Simulation summary

According to HSE06, Rb2SnMg2Te4 (C2/m) has a calculated smallest valence-to-conduction band gap at the same k-point of 1.880 eV.